Formula; Symmetry; Case; Method; Remark; Result
Si19.3Ge10Zr4O66.7 glass; -; -; r2SCAN+rVV10; "a learned potential made the glass; the cells have voids"; "average Ge Born effective charge Z* 3.28 e; average O Born effective charge Z* -1.72 e; average Si Born effective charge Z* 3.32 e; average Zr Born effective charge Z* 4.33 e"
MgCuAl3; No. 11; -; r2SCAN; -; "dNN(Cu–Al) 2.52 Å; dNN(Mg–Cu) 2.77 Å"
ordered PbS0.75Se0.25; No. 123; -; PBEsol; doubtful: the gap is so narrow that the bands may be crossed or inverted; computed E_gap 0.10 eV
baddeleyite-type titanium(IV) oxide; No. 14; substitutional fluorine impurity at the oxygen site, site 4e at 0.44 0.18 0.65; HSE06; further charges may be stable; "(+/0) CTL above the VBM 3.26 eV; (+/0) CTL below the CBM 0.58 eV"
AuCrGeS3; Cmcm; -; r2SCAN; -; "Bader partial charge averaged over Au sites 0.07 e; Bader partial charge averaged over Cr sites 1.42 e; Bader partial charge averaged over Ge sites 0.94 e; Bader partial charge averaged over S sites -0.81 e"
KLiPO3F·H2O; No. 14; holes; HSE06+SOC; The holes are so heavy that they may hop rather than move in bands, which the calculation assumes; "absolute Seebeck coefficient S(T = 300 K) at doping level N = 1e+18 cm⁻³ 772 μV K⁻¹; absolute Seebeck coefficient S(T = 300 K) at doping level N = 1e+19 cm⁻³ 574 μV K⁻¹; absolute Seebeck coefficient S(T = 300 K) at doping level N = 1e+20 cm⁻³ 374 μV K⁻¹; absolute Seebeck coefficient S(T = 300 K) at doping level N = 1e+21 cm⁻³ 169 μV K⁻¹"
ordered Ba0.75Sr0.25Si; No. 25; -; r2SCAN, from the optical spectrum; -; intraband plasma frequency 1.79 eV
(001)-oriented Lu2HfSnS6 surface; No. 12; another cut; r2SCAN+rVV10; may be polar; surface energy per unit area 0.52 J m-2
HfZr3S3Se5; No. 8; at 4 GPa; r2SCAN+D3(BJ); -; computed E_gap 0.35 eV
Hf2MoAl; No. 123; -; r2SCAN; -; computed E_gap 0.00 eV
HfTi3Ru2; P4/mmm; -; r2SCAN; -; "bare plasma frequency ωpl 3.90 eV; root mean square (RMS) electron velocity on the Fermi surface 3.84 ×10⁵ m/s; ρλ 13.3 ×10⁻¹⁶ Ω m²; minimum plasma frequency 3.17 eV; maximum plasma frequency 4.21 eV; ρλ along the most favorable axis 11.6 ×10⁻¹⁶ Ω m²"
cubic FeNi3(110) on tetragonal Sn(110); -; -; r2SCAN+rVV10; -; "W_sep 3.08 J m-2; shortest interatomic distance across the interface 2.51 Å; contact potential difference V_CPD -0.21 eV"
La5Si3; No. 193; -; r2SCAN; -; "bare plasma frequency ωpl 1.81 eV; root mean square (RMS) electron velocity on the Fermi surface 2.33 ×10⁵ m/s; ρλ 38.1 ×10⁻¹⁶ Ω m²; minimum plasma frequency 1.56 eV; maximum plasma frequency 2.24 eV; ρλ along the most favorable axis 25.0 ×10⁻¹⁶ Ω m²"
TiNbAl2; No. 123; 1 + 1 superlattice; r2SCAN+SOC; -; E_f -0.41 eV per atom
Cd3BeS4; No. 31; temperature: 900, bands: hse06, carriers: holes, doping: 19; AMSET without the carriers' screening of phonons (r2SCAN's bands fitted to HSE06's, with spin-orbit coupling); -; "AMSET-calculated hole mobility μh at 900 K 3 cm² V⁻¹ s⁻¹; hole mobility μh at 900 K along the second-highest-mobility axis (AMSET) 3 cm² V⁻¹ s⁻¹; relative contribution of polar optical phonons to hole scattering in the pure crystal at 900 K 95 %; inverse hole lifetime due to polar phonons in the impurity-free crystal at 900 K 415.7 per ps; μh (p = 10¹⁹ cm⁻³, 900 K, AMSET) 3 cm² V⁻¹ s⁻¹; electrical conductivity σ computed with AMSET for 10¹⁹ cm⁻³ hole doping at 900 K 5 S/cm"
K3Ba2NpSe6; No. 12; -; r2SCAN+rVV10; -; E_f -1.76 eV per atom
Ag4AuBr5; R3m; -; r2SCAN+rVV10 shifted to the HSE06 gap; -; "computed absorption onset energy minus bandgap 0.00 eV; direct absorption edge (α = 10 μm⁻¹) 3.41 eV; direct absorption coefficient at 589 nm 5.2 per μm; η_max of an ideal 0.5 μm thick solar cell (direct transitions only) 33.2 %"
R-3m CuCrO2(1-102) on F-43m BN(110); -; -; r2SCAN+rVV10 with HSE06 band edges; -; "band offset VBM(film) − VBM(substrate) 1.93 eV; band offset CBM(film) − CBM(substrate) -0.605 eV"
(01-11)-oriented ordered Cd0.2Zn0.8S surface; No. 156; terminated by Cd over S, Cd (out of CdZn) and S and, on the other side, terminated by Zn (out of CdZn) over S, Zn and S; r2SCAN; -; "average surface energy of the two slab faces 0.54 J m-2; mean tensile surface stress τ (in-plane average) 0.3 N/m"
Yb4MgPd; F-43m; -; r2SCAN; -; bulk modulus K 36 GPa
Y2SiO5; P21/c; interstitial H; DD-RSH-CAM; further charges may be stable; "(+/-) CTL above the VBM 5.42 eV; (+/-) CTL below the CBM 2.76 eV"
CrNpOS2; No. 12; -; r2SCAN; -; "dNN(Cr–O) 1.97 Å; dNN(Np–O) 2.32 Å; dNN(Cr–S) 2.43 Å"
double perovskite bismuth iron chromium oxide; -; -; r2SCAN+U; without LO-TO splitting; highest optical phonon frequency at Γ 674 cm^-1
Rb2F3; No. 36; -; HSE06; -; computed E_gap 2.44 eV
ordered Ba0.5Ca0.5Mg; No. 123; -; r2SCAN; -; "bare plasma frequency ωpl 3.81 eV; root mean square (RMS) electron velocity on the Fermi surface 5.12 ×10⁵ m/s; ρλ 18.7 ×10⁻¹⁶ Ω m²; minimum plasma frequency 3.48 eV; maximum plasma frequency 3.96 eV; ρλ along the most favorable axis 17.8 ×10⁻¹⁶ Ω m²"
Ba4Ru3O10; No. 64; -; r2SCAN; -; electron effective mass m* 11.00 m_0
(010)-oriented CuHgO2 surface; No. 12; 6.0 Å film; r2SCAN; -; CBM depth below vacuum 4.90 eV
alpha-N; Pa-3; at 1.5 GPa; SevenNet-0+D3(BJ) (machine-learned potential); doubtful: the result may have an error that comes from the set-up or the analysis; minimum optical phonon frequency ω_min at the Γ point (imaginary modes negative) -39.53 cm^-1
C6H22N2O6P2; No. 14; -; GW (G₀W₀@r2SCAN); -; computed lowest direct bandgap 9.399 eV
La7GdO12; No. 24; -; r2SCAN; -; "vib. free energy (50 K) 47 meV per atom; vib. free energy (100 K) 45 meV per atom; vib. free energy (200 K) 33 meV per atom; vib. free energy (298 K) 11 meV per atom; vib. free energy (600 K) -96 meV per atom; vib. free energy (1000 K) -295 meV per atom"
Nb3Ru; No. 223; -; AM05; -; mean density of states in a window of roughly ±0.2 eV centred on EF 0.721 states/eV per atom
MgCd5Te6; No. 21; +4.5% shear strain between [010] and [001]; r2SCAN; -; minimum optical phonon frequency ω_min at the Γ point (imaginary modes negative) 35.52 cm^-1